First-principles data

| Compound | Space group | Method | Result |
|---|---|---|---|
| CaMg₃Ni₂ | P6/mmm, No. 191 | r²SCAN | imaginary part of the interband dielectric function at 3 eV 7.0; imaginary part of the interband dielectric function at 5 eV 2.8 |
| GeNi₁₂Si₃ | P4/mmm, No. 123 | r²SCAN | imaginary part of the interband dielectric function at 3 eV 9.4; imaginary part of the interband dielectric function at 5 eV 7.6 |
| Ga₃PdSi₂Y₃ | P-62m, No. 189 | r²SCAN | imaginary part of the interband dielectric function at 3 eV 22; imaginary part of the interband dielectric function at 5 eV 8.8 |
| Sc2CoRh | Fm-3m | r²SCAN | imaginary part of the interband dielectric function at 3 eV 12; imaginary part of the interband dielectric function at 5 eV 12 |
| Al₂Ga₄Sr₃ | C2/m, No. 12 | r²SCAN | imaginary part of the interband dielectric function at 3 eV 15; imaginary part of the interband dielectric function at 5 eV 4.3 |
| Fe₄NbPt | F-43m, No. 216 | r²SCAN | imaginary part of the interband dielectric function at 0.5 eV 104; imaginary part of the interband dielectric function at 0.75 eV 72; imaginary part of the interband dielectric function at 1 eV 58; imaginary part of the interband dielectric function at 1.25 eV 42; imaginary part of the interband dielectric function at 1.5 eV 39; imaginary part of the interband dielectric function at 2 eV 29 |
| Ag₅Au₂Ba₄ | P2/m, No. 10 | r²SCAN | imaginary part of the interband dielectric function at 0.5 eV 64; imaginary part of the interband dielectric function at 0.75 eV 35; imaginary part of the interband dielectric function at 1 eV 21; imaginary part of the interband dielectric function at 1.25 eV 22; imaginary part of the interband dielectric function at 1.5 eV 19; imaginary part of the interband dielectric function at 2 eV 11 |
| GeRh₂SiZn₄ | P-6m2, No. 187 | r²SCAN | imaginary part of the interband dielectric function at 0.5 eV 25; imaginary part of the interband dielectric function at 0.75 eV 12; imaginary part of the interband dielectric function at 1 eV 8.6; imaginary part of the interband dielectric function at 1.25 eV 9.7; imaginary part of the interband dielectric function at 1.5 eV 13; imaginary part of the interband dielectric function at 2 eV 12 |
| Pd₂Zn | I4/mmm, No. 139 | r²SCAN | imaginary part of the interband dielectric function at 0.5 eV 16; imaginary part of the interband dielectric function at 0.75 eV 13; imaginary part of the interband dielectric function at 1 eV 18; imaginary part of the interband dielectric function at 1.25 eV 21; imaginary part of the interband dielectric function at 1.5 eV 20; imaginary part of the interband dielectric function at 2 eV 14 |
| Ca₄Zn | P-42₁c, No. 114 | r²SCAN | imaginary part of the interband dielectric function at 0.5 eV 83; imaginary part of the interband dielectric function at 0.75 eV 55; imaginary part of the interband dielectric function at 1 eV 27; imaginary part of the interband dielectric function at 1.25 eV 15; imaginary part of the interband dielectric function at 1.5 eV 9.4; imaginary part of the interband dielectric function at 2 eV 4.9 |
| ScPd2Si2 | I4/mmm | r²SCAN | imaginary part of the interband dielectric function at 0.5 eV 36; imaginary part of the interband dielectric function at 0.75 eV 31; imaginary part of the interband dielectric function at 1 eV 29; imaginary part of the interband dielectric function at 1.25 eV 22; imaginary part of the interband dielectric function at 1.5 eV 15; imaginary part of the interband dielectric function at 2 eV 13 |
| CuPd₆Sc | Fm-3m, No. 225 | r²SCAN | imaginary part of the interband dielectric function at 3 eV 10; imaginary part of the interband dielectric function at 5 eV 7.2 |
| Al₃RhScSi₂Y₂ | Amm2, No. 38 | r²SCAN | imaginary part of the interband dielectric function at 0.5 eV 22; imaginary part of the interband dielectric function at 0.75 eV 9.9; imaginary part of the interband dielectric function at 1 eV 17; imaginary part of the interband dielectric function at 1.25 eV 21; imaginary part of the interband dielectric function at 1.5 eV 21; imaginary part of the interband dielectric function at 2 eV 21 |
| Al₄Pd₆Sr | P-6m2, No. 187 | r²SCAN | imaginary part of the interband dielectric function at 3 eV 10; imaginary part of the interband dielectric function at 5 eV 5.1 |
| LaPtGe3 | I4mm | r²SCAN | imaginary part of the interband dielectric function at 3 eV 21; imaginary part of the interband dielectric function at 5 eV 6.7 |
| Ba₂Ge₂NNi₂ | C2/m, No. 12 | r²SCAN | imaginary part of the interband dielectric function at 0.5 eV 50; imaginary part of the interband dielectric function at 0.75 eV 40; imaginary part of the interband dielectric function at 1 eV 27; imaginary part of the interband dielectric function at 1.25 eV 17; imaginary part of the interband dielectric function at 1.5 eV 12; imaginary part of the interband dielectric function at 2 eV 9.8 |